In experiments on LaBO3 (high-temperature monoclinic, P21/m), the density is 5.06 g/cm³ (directly measured density).
Q: What does r2SCAN give for LaBO3 in Pnma?
A: The density is 5.30 g/cm³ and the cohesive energy is 7.07 eV per atom.

Q: What does r2SCAN+rVV10 give for ordered K0.5Na0.5AlSe2 in P4/mcc?
A: The density is 3.73 g/cm³, the energy relative to competing phases is 19 meV atom⁻¹ and the cohesive energy is 3.80 eV per atom.

Task: estimate the r2SCAN result for the lithium barium scandium fluoride LiBaScF6 in F-43m.
Answer: density 3.83 g/cm³, energy relative to competing phases 66 meV atom⁻¹ and cohesive energy 5.40 eV per atom

Task: estimate the r2SCAN result for NaCaV2O6 in C2/m.
Answer: density 3.24 g/cm³, cohesive energy 5.70 eV per atom and DOS at EF 0.15 per eV per atom